Ba2Mg2AlGa5 (space group C222) | PBEsol (remark: doubtful: it relaxed to a cell whose proportions differ from the given one's by over 8%) | cell volume V (20 atoms): 461.9 Å³
BaMg2AuAg (space group Fmm2, no. 42) | MACE-MPA-0 (machine-learned potential) | unit cell volume (Z = 4): 528.0 Å³
Sc2RhNi (space group P4/mmm, no. 123) | optB86b-vdW | unit-cell volume: 63.94 Å³ | number of atoms in the cell: 4
Al6P5As (space group Pmm2, no. 25) | PBEsol | unit cell volume (12 atoms): 250.0 Å³